Computed values

GGA-PBE gives Ba₂Mg₁₇ (R3̄m) a magnetic moment of 0.00 μB/formula unit.

PBE+U predicts that Ag₃Cl₆Gd (R3̄) has a total magnetic moment of 7.0 μB per formula unit.

r²SCAN+rVV10 predicts that Bi₅LaO₉ (Cm) has a magnetic moment of 0.00 μB/formula unit.

GGA-PBE gives MgZr2H6 (P-3m1) a net magnetic moment of 0.00 μB/formula unit.

GGA-PBEsol gives ILiMn₂O₆ (R3) (remark: another spin order may be lower) a total magnetic moment per formula unit of 2.0 μB.

r²SCAN gives sodium magnesium trifluoride (NaMgF₃) (P4/mbm) a total spin moment per formula unit of 0.00 μB.

r²SCAN+rVV10 predicts that CuKNd₂S₄ (Cmcm) (remark: 4f moments left out) has a total magnetic moment of 0.00 μB/formula unit.

rVV10 predicts that Al₃Cr₄Ta (P4/mmm) (remark: another spin order may be lower) has a net magnetic moment per f.u. of 8.36 μB.

PBE0 gives LaAg(CO3)2 (Pmc21) a net magnetic moment of 0.00 μB per formula unit.

LDA (VWN) gives MnRu₂Sb (Fm3̄m) (remark: other calculations of this phase find no net moment) a net magnetic moment of 4.02 μB per formula unit.

HSEsol gives trimanganese tellurate (Mn₃TeO₆) (R3̄) (remark: other calculations of this phase find no net moment) a magnetic moment of 15.0 μB/formula unit.

PBEsol+SOC predicts that L12 Fe₃Ge has a magnetic moment of 6.24 μB/formula unit.